First-principles data

compound  space group  system  theory  remark  result
bixbyite diindium trioxide  -  (Ge_In + Si_In) complex  PBE0  -  E_bind (Ge_In^+ + Si_In^+ ⇌ (Ge_In-Si_In)^2+, positive if bound) 0.00 eV
ferroelectric orthorhombic hafnium(IV) oxide  -  (Sr_Hf + V_O) complex  r2SCAN meta-GGA  -  E_bind (Sr_Hf^2- + V_O^2+ ⇌ (Sr_Hf-V_O)^0, positive if bound) 1.95 eV; E_bind (Sr_Hf^2- + V_O^+ ⇌ (Sr_Hf-V_O)^-, positive if bound) 1.43 eV; E_bind (Sr_Hf^2- + V_O^0 ⇌ (Sr_Hf-V_O)^2-, positive if bound) 0.40 eV; E_bind (Sr_Hf^2- + V_O^2- ⇌ (Sr_Hf-V_O)^4-, positive if bound) 0.08 eV
wurtzite GaN  P63mc  Ca on Ga's site next to Fe on Ga's site  HSE06 hybrid DFT  -  E_bind (Ca_Ga^+ + Fe_Ga^0 ⇌ (Ca_Ga-Fe_Ga)^+, positive if bound) 0.44 eV; E_bind (Ca_Ga^0 + Fe_Ga^0 ⇌ (Ca_Ga-Fe_Ga)^0, positive if bound) 0.38 eV; E_bind (Ca_Ga^- + Fe_Ga^0 ⇌ (Ca_Ga-Fe_Ga)^-, positive if bound) 0.11 eV
indium gallium zinc oxide  P2/m  (V_O + V_O) complex, ordered arrangement of the alloy atoms  HSE06 hybrid DFT  v_O–v_O(+4) may not be converged  E_bind (E_F at the VBM, positive if bound) -0.51 eV; E_bind (E_F at midgap, positive if bound) -0.51 eV
monoclinic zirconium(IV) oxide  P21/c  (Ga_Zr + Hf_Zr) complex  HSE06 hybrid DFT  -  E_bind (E_F at midgap, positive if bound) 0.01 eV; E_bind (E_F at the CBM, positive if bound) 0.01 eV; E_bind (neutral defects, positive if bound) 0.01 eV
α-quartz GeO2  P3121  F on O's site next to a vacancy of Ge  HSE06 hybrid DFT  F_O–v_Ge can rearrange into a lower defect; v_Ge can rearrange into a lower defect  E_bind (neutral defects, positive if bound) 4.32 eV
c-boron nitride  -  (Mg_B + V_B) complex  HSE06 hybrid DFT  Mg_B–v_B(+1) can rearrange into a lower defect; the host may rearrange around Mg_B–v_B(+1); Mg_B–v_B can rearrange into a lower defect  E_bind (E_F at the VBM, positive if bound) 1.09 eV
bixbyite yttrium sesquioxide  -  (Si_Y + Si_Y) complex  PBE0  the host may rearrange around Si_Y–Si_Y(+4)  E_bind (Si_Y^2+ + Si_Y^2+ ⇌ (Si_Y-Si_Y)^4+, positive if bound) 0.24 eV
4H-SiC  P63mc  As on Si's site next to interstitial H  HSE06 hybrid DFT  -  E_bind (E_F at the VBM, positive if bound) -0.36 eV; E_bind (E_F at midgap, positive if bound) 0.03 eV; E_bind (E_F at the CBM, positive if bound) 0.43 eV; E_bind (neutral defects, positive if bound) 2.37 eV
zinc-blende gallium monoarsenide  F-43m  (Si_Ga + V_As) complex  r2SCAN meta-GGA  Si_Ga–v_As can rearrange into a lower defect; v_As can rearrange into a lower defect  E_bind (Si_Ga^+ + V_As^+ ⇌ (Si_Ga-V_As)^2+, positive if bound) -0.10 eV; E_bind (Si_Ga^+ + V_As^- ⇌ (Si_Ga-V_As)^0, positive if bound) 0.39 eV
C  Fd-3m  Al on C's site next to a vacancy of C  HSE06 hybrid DFT  -  E_bind (E_F at the VBM, positive if bound) 6.59 eV; E_bind (E_F at midgap, positive if bound) 6.38 eV; E_bind (neutral defects, positive if bound) 7.21 eV
ordered Hf0.5Zr0.5O2  Pc  (La_Hf + V_O) complex, ordered arrangement of the alloy atoms  HSE06 hybrid DFT  -  E_bind (E_F at midgap, positive if bound) 1.17 eV; E_bind (E_F at the CBM, positive if bound) 0.33 eV; E_bind (neutral defects, positive if bound) 4.12 eV
zinc-blende Si0.5Ge0.5  -  (B_Si + H_i) complex, ordered arrangement of the alloy atoms  r2SCAN meta-GGA  B_Si–H_i(0) can rearrange into a lower defect; B_Si(-1) can rearrange into a lower defect  E_bind (B_Si^- + H_i^+ ⇌ (B_Si-H_i)^0, positive if bound) 0.91 eV
monoclinic gallium sesquioxide  -  (In_Ga + S_O) complex  HSE06 hybrid DFT  -  E_bind (In_Ga^0 + S_O^2+ ⇌ (In_Ga-S_O)^2+, positive if bound) -0.04 eV; E_bind (In_Ga^0 + S_O^0 ⇌ (In_Ga-S_O)^0, positive if bound) -0.10 eV
diamond cubic elemental silicon  -  (V_Si + Li_i) complex  r2SCAN meta-GGA  -  E_bind (V_Si^0 + Li_i^+ ⇌ (V_Si-Li_i)^+, positive if bound) 0.61 eV
alpha-quartz silicon(IV) oxide  P3221  (C_Si + V_O) complex  r2SCAN meta-GGA  some electrons of C_Si–v_O(-3) may be the host's own; C_Si–v_O(-3) may not be converged; some electrons of C_Si(-2) may be the host's own; the host may rearrange around C_Si(-2)  E_bind (C_Si^2- + V_O^- ⇌ (C_Si-V_O)^3-, positive if bound) 1.74 eV
2H-moly disulfide  -  (O_S + Ti_Mo) complex  HSE06 hybrid DFT  -  E_bind (O_S^0 + Ti_Mo^0 ⇌ (O_S-Ti_Mo)^0, positive if bound) 0.43 eV; E_bind (O_S^0 + Ti_Mo^- ⇌ (O_S-Ti_Mo)^-, positive if bound) 0.38 eV; E_bind (O_S^0 + Ti_Mo^2- ⇌ (O_S-Ti_Mo)^2-, positive if bound) 0.30 eV
cubic aluminium arsenide  -  (Be_Al + V_As) complex  HSE06 hybrid DFT  the host may rearrange around Be_Al–v_As(-2)  E_bind (E_F at the CBM, positive if bound) -0.20 eV
alpha-aluminum(III) oxide  -  (C_O + Zr_Al) complex  PBE0  C_O–Zr_Al(-2) is lower with its parts further apart; C_O–Zr_Al(-2) has rearranged away from the named sites; the host may rearrange around C_O–Zr_Al(-2)  E_bind (C_O^2- + Zr_Al^0 ⇌ (C_O-Zr_Al)^2-, positive if bound) 0.77 eV
hafnium(IV) silicate  I41/amd  (B_Si + B_Si) complex  HSE06 hybrid DFT  the host may rearrange around B_Si–B_Si(0)  E_bind (neutral defects, positive if bound) 0.68 eV
zircon (ZrSiO4)  -  (F_O + P_Si) complex  r2SCAN meta-GGA  -  E_bind (F_O^+ + P_Si^+ ⇌ (F_O-P_Si)^2+, positive if bound) -1.17 eV
wurtzite zinc monoxide  P63mc  (Al_Zn + Al_Zn) complex  HSE06 hybrid DFT  -  E_bind (Al_Zn^+ + Al_Zn^+ ⇌ (Al_Zn-Al_Zn)^2+, positive if bound) -0.60 eV
w-aluminium nitride  -  (Mg_Al + V_Al) complex  HSE06 hybrid DFT  Mg_Al–v_Al(-4) may not be converged; Mg_Al–v_Al can rearrange into a lower defect; v_Al can rearrange into a lower defect  E_bind (Mg_Al^- + V_Al^3- ⇌ (Mg_Al-V_Al)^4-, positive if bound) -1.35 eV
β-trisilicon tetranitride  P63/m  (H_i + O_i) complex  r2SCAN meta-GGA  the host may rearrange around O_i(-2)  E_bind (H_i^- + O_i^2- ⇌ (H_i-O_i)^3-, positive if bound) -0.78 eV